Formula	Symmetry	System	Method	Remark	Result
wurtzite aluminum antimonide	-	Sm-on-Al substitution	hybrid DFT (HSE06)	4f levels left out	transition level above valence band (0/-1) 1.62 eV; transition level below conduction band (0/-1) 0.02 eV
HgZnSe2	Pna21	interstitial Se	r2SCAN+rVV10 with HSE06 band edges	-	transition level above valence band (+2/+1) 0.17 eV; transition level below conduction band (+2/+1) 0.90 eV; transition level above valence band (+1/0) 0.34 eV; transition level below conduction band (+1/0) 0.73 eV
Ag2PSe3 (silver hexaselenohypodiphosphate)	P2_12_12_1, no. 19	Se monovacancy, Wyckoff site 4a, x = 0.24, y = 0.2, z = 0.79	r2SCAN with HSE06 band edges	-	transition level above valence band (0/-2) 1.29 eV; transition level below conduction band (0/-2) 0.58 eV
BiO(IO3) (bismuth oxyiodate)	Pca2_1, no. 29	O monovacancy, Wyckoff site 4a, x = 0.12, y = 0.22, z = 0.39	r2SCAN+rVV10 with HSE06 band edges	further charges may be stable	transition level above valence band (+2/0) 1.50 eV; transition level below conduction band (+2/0) 2.04 eV
Ga4TiO8	C2/m, no. 12	Ga-on-Ti antisite defect	DD-RSH-CAM	-	transition level above valence band (+1/0) 1.55 eV; transition level below conduction band (+1/0) 4.30 eV; transition level above valence band (0/-1) 2.09 eV; transition level below conduction band (0/-1) 3.76 eV
Lu5GaS9	P-1	Lu vacancy, site 2i at 0.25 0.49 0.01	r2SCAN with HSE06 band edges	further charges may be stable	transition level above valence band (+1/-2) 0.94 eV; transition level below conduction band (+1/-2) 1.82 eV; transition level above valence band (-2/-3) 1.16 eV; transition level below conduction band (-2/-3) 1.59 eV
Sc3GaO6	R-3, no. 148	Mg-on-Ga substitution, Wyckoff 3b, (x, y, z) = (0, 0, 0.5)	r2SCAN with HSE06 band edges	further charges may be stable	transition level above valence band (0/-1) 0.83 eV; transition level below conduction band (0/-1) 5.43 eV
alpha-lithium oxide	-	H interstitial defect	hybrid DFT (HSE06)	-	transition level above valence band (+1/-1) 3.77 eV; transition level below conduction band (+1/-1) 2.88 eV
Ca5Si2O8(CO3)	P21/c	B on Si's site, site 4e at 0.44 0.22 0.37	hybrid DFT (HSE06)	-	transition level above valence band (+1/0) 0.75 eV; transition level below conduction band (+1/0) 5.64 eV; transition level above valence band (0/-1) 1.32 eV; transition level below conduction band (0/-1) 5.07 eV
cubic yttrium oxide	Ia-3, no. 206	Zn-on-Y substitution	hybrid DFT (HSE06)	-	transition level above valence band (0/-1) 1.07 eV; transition level below conduction band (0/-1) 4.59 eV
Bi6WO12	R-3, no. 148	Pb-on-Bi substitution	hybrid DFT (HSE06)	-	transition level above valence band (+1/-1) 1.01 eV; transition level below conduction band (+1/-1) 2.32 eV
MgCdZn2Se4	I-42m	interstitial H	hybrid DFT (HSE06)	-	transition level above valence band (+1/-1) 1.77 eV; transition level below conduction band (+1/-1) 0.66 eV